When C9H8CuN4O3 in P-1 is calculated with r2SCAN+rVV10, the electron m* at 8° relative to the a axis is 20 m_e.
When CsCeHgS3 in Cmcm is calculated with r2SCAN+rVV10, the effective electron mass in the a direction is 0.33 m_e, the electron effective mass along c is 0.35 m_e and the electron mass parallel to the b-axis is 0.64 m_e.
When Ca2Mg2As3 in C2/m is calculated with r²SCAN, the mn* at 17° to the bc-plane normal is 0.28 m_e, the electron mass parallel to the b-axis is 0.58 m_e and the me* (17° from [001]) is 3.8 m_e.
We ran r2SCAN+rVV10 on C12H32Au2Cl8N2O6 in P-1 and found that its electron mass parallel to the b-axis is 0.83 m_e and its electron m* at 4° relative to the a–b plane normal is 32 m_e.